At the HSEsol, of the electrons alone, at long wavelengths level, O₆Ta₂Zn in R3, #146 shows a refractive index of 2.146 and a birefringence δ of 0.011.
According to r2SCAN+rVV10, InNa₅Se₄ in P2₁/m, #11 has a number of electrons in occupied 5s states per In atom of 1.0, a centre of gravity of the occupied In 5s states with respect to the top of the valence band of -5.47 eV, a number of electrons in occupied 5p states per In atom of 1.7, a number of electrons in occupied 4p states per Se atom of 5.1 and a centre of gravity of the occupied Se 4p states with respect to the top of the valence band of -1.23 eV.
According to r2SCAN with spin–orbit coupling, BaGeMgS₄ in P2₁/m, #11 has a hole-band spin splitting of 0.00 meV, a valence-band linear Rashba/Dresselhaus spin-splitting coefficient of 0.00 eV Å, a spin splitting Δ_CB of 0.00 meV and a conduction-band spin-splitting coefficient α of 0.00 eV Å.
According to r2SCAN with HSE06 band edges, the N_O defect in Ca₆O₈Sn in Fm-3m, #225 (Wyckoff position 24e at (0.22, 0, 0)) has a number of unpaired electrons (q = +2) of 1, a number of unpaired electrons (q = +1) of 2, a number of unpaired electrons (q = 0) of 1 and a number of unpaired electrons (q = -1) of 0.00.
At the DFT-r2SCAN level, CuZnF6 in R-3 shows a first-neighbor distance r(Cu–F) of 1.84 Å and a first-neighbor distance r(Zn–F) of 1.95 Å.
At the DFT-HSE06 level, Mg vacancy in Mg2Ge3O8 in C2/m shows a (-1/-2) level relative to the valence band maximum of 1.83 eV and a (-1/-2) level's depth below the conduction band minimum of 3.48 eV.
According to r2SCAN shifted to the HSE06 gap, Ba4RhSbO8 in Cmmm has a refractive index in the long-wavelength limit of 2.05, a high-frequency relative permittivity of 4.22, a n(589 nm) of 2.11, a long-wavelength birefringence of 0.078, a refractive-index anisotropy at 589 nm of 0.095 and an absorption threshold for vertical transitions at α = 1 μm⁻¹ of 3.98 eV.
According to DFT-r2SCAN, Pd₄Ti in I4/m, #87 has an electric field gradient V_zz at Ti of 0.28 ×10²¹ V/m², an EFG asymmetry parameter η at the Ti site of 0.00, a modulus of the titanium nuclear quadrupole coupling e²Qq/h of 1.67 MHz, a highest nuclear quadrupole resonance frequency of titanium of 0.357 MHz, an electric field gradient V_zz at Pd of -4.78 ×10²¹ V/m² and an EFG asymmetry parameter η at the Pd site of 0.64.